Compound  Symmetry  Method  Result
Ge2MoS7  P2  DFT-r2SCAN  mean atomic volume 24.1 Å³/atom
TlZnVF6  Imma  r2SCAN+U  abs(m_spin) on V (SOC) 1.52 μB